Computed values

When conduction-band electrons in Ba2Mg3H10 (C2/m) is calculated with HSE06 with spin–orbit coupling, the Seebeck coefficient at 300 K (doping 1e+18 per cm³) is -449 μV/K, the Seebeck coefficient at 300 K (doping 1e+19 per cm³) is -260 μV/K, the Seebeck coefficient at 300 K (doping 1e+20 per cm³) is -114 μV/K and the Seebeck coefficient at 300 K (doping 1e+21 per cm³) is -25 μV/K.